Computed values

[r²SCAN] trigonal LiBa3Re2O9 (space group No. 164): distance to the convex hull = 14 meV atom⁻¹, E_coh = 5.72 eV atom⁻¹, density of states at the Fermi level = 0.13 per eV per atom, bare Sommerfeld coefficient = 4.5 mJ/(mol K²), density = 7.80 g/cm^3, formation energy E_f calculated with spin–orbit coupling (SOC) = -2.494 eV atom⁻¹
[r²SCAN] tetragonal Sr2Ir3PdSi4 (space group No. 115): distance to the convex hull = 84 meV atom⁻¹, E_coh = 5.60 eV atom⁻¹, density of states at the Fermi level = 0.59 per eV per atom, bare Sommerfeld coefficient = 14.0 mJ/(mol K²), density = 9.05 g/cm^3, formation energy E_f calculated with spin–orbit coupling (SOC) = -0.818 eV atom⁻¹
[r²SCAN] Au3In (space group Pmmn): CV at 50 K = 67.6 J/(mol K), CV at 100 K = 89.2 J/(mol K), CV at 200 K = 96.8 J/(mol K), CV at 298 K = 98.4 J/(mol K), CV at 600 K = 99.6 J/(mol K), CV at 1000 K = 99.6 J/(mol K)
[r²SCAN] cubic ThHg2Cd (space group No. 225): distance to the convex hull = 0.0 meV atom⁻¹, E_coh = 2.28 eV atom⁻¹, density of states at the Fermi level = 0.38 per eV per atom, bare Sommerfeld coefficient = 3.60 mJ/(mol K²), density = 12.62 g/cm^3, formation energy E_f calculated with spin–orbit coupling (SOC) = -0.349 eV atom⁻¹
[r²SCAN] orthorhombic TaNb6Rh (space group No. 38): distance to the convex hull = 0.0 meV atom⁻¹, E_coh = 6.68 eV atom⁻¹, density of states at the Fermi level = 0.68 per eV per atom, bare Sommerfeld coefficient = 12.80 mJ/(mol K²), density = 10.05 g/cm^3, formation energy E_f calculated with spin–orbit coupling (SOC) = -0.183 eV atom⁻¹
[r2SCAN+rVV10] amorphous 38.9B2O3-61.1SiO2 (mol%) (remark: a learned potential made the glass): vibrational entropy at 300 K = 1.66 k_B per atom, zero-point energy (ZPE) = 118 meV atom⁻¹
[r²SCAN] hexagonal YAgO2 (space group No. 194): vibrational entropy S_vib at T = 50 K = 16.0 J/(mol K), vibrational entropy S_vib at T = 100 K = 38.8 J/(mol K), vibrational entropy S_vib at T = 200 K = 77.6 J/(mol K), vibrational entropy S_vib at T = 298 K = 108.4 J/(mol K), vibrational entropy S_vib at T = 600 K = 171.2 J/(mol K), vibrational entropy S_vib at T = 1000 K = 220.4 J/(mol K)
[PBEsol+DMFT] CoZnSn, (100) film, about 10 Å thick (on the ordered crystal's own axes): electronic specific-heat coefficient γ = 5.823 mJ/(mol K²)
[r²SCAN] cubic Sc2CoIr (space group No. 225): distance to the convex hull = 0.0 meV atom⁻¹, E_coh = 5.74 eV atom⁻¹, density of states at the Fermi level = 0.27 per eV per atom, bare Sommerfeld coefficient = 2.52 mJ/(mol K²), density = 8.77 g/cm^3, formation energy E_f calculated with spin–orbit coupling (SOC) = -0.753 eV atom⁻¹
[r2SCAN+U, quasi-harmonic to first order, at constant pressure, with the electrons' part, if any] rhombohedral PbNiF6 (space group No. 148): heat capacity at constant pressure at 300 K (r2SCAN+U) = 172.8 J/(mol K)
[r²SCAN] cubic Fe3Sn (space group No. 221): distance to the convex hull = 92 meV atom⁻¹, E_coh = 4.22 eV atom⁻¹, density of states at the Fermi level = 0.39 per eV per atom, bare Sommerfeld coefficient = 3.72 mJ/(mol K²), density = 8.49 g/cm^3, formation energy E_f calculated with spin–orbit coupling (SOC) = 0.092 eV atom⁻¹
[PET-OMAD-S (machine-learned potential)] cubic HfAuCuIn (space group No. 216): lowest zone-center optical phonon frequency (negative if imaginary) = 100.2 cm-1, αV/3 (300 K) = 13.96 10⁻⁶/K, Grüneisen γ(300 K) = 2.399, Cp (300 K) = 100.36 J/(mol K), entropy at 298.15 K = 181.36 J/(mol K)
[r2SCAN+U] monoclinic V2OF4 (space group No. 15): vibrational entropy S_vib at T = 50 K = 6.3 J/(mol K), vibrational entropy S_vib at T = 100 K = 29.4 J/(mol K), vibrational entropy S_vib at T = 200 K = 88.2 J/(mol K), vibrational entropy S_vib at T = 298 K = 139.3 J/(mol K), vibrational entropy S_vib at T = 600 K = 247.8 J/(mol K), vibrational entropy S_vib at T = 1000 K = 333.9 J/(mol K)
[r²SCAN] tetragonal LaIr2Ga2 (space group No. 129): distance to the convex hull = 0.0 meV atom⁻¹, E_coh = 5.59 eV atom⁻¹, density of states at the Fermi level = 0.41 per eV per atom, bare Sommerfeld coefficient = 4.80 mJ/(mol K²), density = 11.63 g/cm^3, formation energy E_f calculated with spin–orbit coupling (SOC) = -0.807 eV atom⁻¹
[r2SCAN, quasi-harmonic to first order, at constant pressure, with the electrons' part, if any] orthorhombic La2OTe2 (space group No. 72): r2SCAN-calculated heat capacity Cp at 300 K = 121.0 J/(mol K)
[r²SCAN] AgNi2Te3 (space group P-3m1): distance to the convex hull = 71 meV atom⁻¹, E_coh = 3.28 eV atom⁻¹, density of states at the Fermi level = 0.22 per eV per atom, bare Sommerfeld coefficient = 3.12 mJ/(mol K²), density = 7.60 g/cm^3, formation energy E_f calculated with spin–orbit coupling (SOC) = -0.111 eV atom⁻¹
[PBEsol+DMFT] monoclinic Ti2Nb2C3 (space group No. 12): electronic specific-heat coefficient γ = 5.957 mJ/(mol K²)
[r2SCAN, harmonic, at constant volume] ScZr3 (space group P63/mmc): isochoric heat capacity at 298 K from r2SCAN harmonic lattice dynamics = 95.6 J/(mol K)
[r²SCAN] cubic Mg6PdO8 (space group No. 225): vibrational entropy S_vib at T = 50 K = 3 J/(mol K), vibrational entropy S_vib at T = 100 K = 27 J/(mol K), vibrational entropy S_vib at T = 200 K = 117 J/(mol K), vibrational entropy S_vib at T = 298 K = 212 J/(mol K), vibrational entropy S_vib at T = 600 K = 432 J/(mol K), vibrational entropy S_vib at T = 1000 K = 614 J/(mol K)
[r²SCAN] orthorhombic La2PtO4 (space group No. 64): vibrational entropy S_vib at T = 50 K = 16.8 J/(mol K), vibrational entropy S_vib at T = 100 K = 53.2 J/(mol K), vibrational entropy S_vib at T = 200 K = 121.8 J/(mol K), vibrational entropy S_vib at T = 298 K = 176.4 J/(mol K), vibrational entropy S_vib at T = 600 K = 287.0 J/(mol K), vibrational entropy S_vib at T = 1000 K = 373.1 J/(mol K)
[PBEsol] orthorhombic BaLaAuTe3 (space group No. 63): lowest zone-center optical phonon frequency (negative if imaginary) = 24.19 cm-1, αV/3 (300 K) = 17.62 10⁻⁶/K, Grüneisen γ(300 K) = 1.578, Cp (300 K) = 150.78 J/(mol K), entropy at 298.15 K = 300.36 J/(mol K)
[r²SCAN] tetragonal LaNi2Sb2 (space group No. 129): distance to the convex hull = 0.0 meV atom⁻¹, E_coh = 4.41 eV atom⁻¹, density of states at the Fermi level = 0.43 per eV per atom, bare Sommerfeld coefficient = 5.10 mJ/(mol K²), density = 8.20 g/cm^3, formation energy E_f calculated with spin–orbit coupling (SOC) = -0.739 eV atom⁻¹
[r²SCAN] Ti4Sn2CO (space group P-3m1): distance to the convex hull = 100 meV atom⁻¹, E_coh = 5.56 eV atom⁻¹, density of states at the Fermi level = 0.60 per eV per atom, bare Sommerfeld coefficient = 11.36 mJ/(mol K²), density = 6.42 g/cm^3, formation energy E_f calculated with spin–orbit coupling (SOC) = -1.094 eV atom⁻¹
[r²SCAN] CoCu5 (space group C2/m): distance to the convex hull = 85 meV atom⁻¹, E_coh = 3.95 eV atom⁻¹, density of states at the Fermi level = 0.39 per eV per atom, bare Sommerfeld coefficient = 5.46 mJ/(mol K²), density = 9.12 g/cm^3